First-principles data

Na2ZnSiO4 (space group Pc) was studied in r2SCAN, where its density equals 3.39 g/cm3, its E$_{compound}$ − E$_{competing}$ phases equals -19 meV per atom and its cohesive energy of the solid equals 4.80 eV atom⁻¹. In experiments on it, the density is 3.4 g/cm³ (single crystal).
Within r2SCAN, MoK$_3$F$_6$ (space group Fm$\bar{3}$m) is found to have a density of 2.98 g/cm3 and a cohesive energy of the solid of 4.21 eV atom⁻¹. Experimentally, it has a density of 3.23 g/cm³ ((NH4)3FeF6 type).